Computed values

Compound; Symmetry; Method; Result
CuGaSe₂ doped to 10^16 cm⁻³ with beryllium and prepared at a growth temperature of 950 °C, a copper share of 0.83 and an anion share of 1; -; VASP (PBEsol with hybrid band edges); "log₁₀ of the valence-band hole concentration in cm⁻³ 18.51; log10 of the compensating charge concentration in cm⁻³ 20.69; solute supersaturation Δμ -1.25 eV"
NaBaP; P4/nmm; r²SCAN+rVV10; "volumetric mass density 3.78 g cm⁻³; decomposition energy (negative if stable) 22 meV per atom; cohesive energy per atom 3.27 eV/atom"